First-principles data

At the r2SCAN level, WTi<sub>3</sub> (Fm-3m, No. 225) shows a mean phonon frequency (Ti) of 174 cm-1 and a mean phonon frequency (W) of 88 cm-1.